Calculated properties

La2FeGe4 in Amm2 was studied in PET-OMat-S (machine-learned potential), where its volume of the unit cell equals 308.2 Å³, its number of formula units Z equals 2 and its volume per atom equals 22.02 Å³.
Within PET-OMAD-S+D3(BJ) (machine-learned potential), SbTeCl in P3m1 is found to have a unit cell volume (3 atoms) of 85.76 Å³.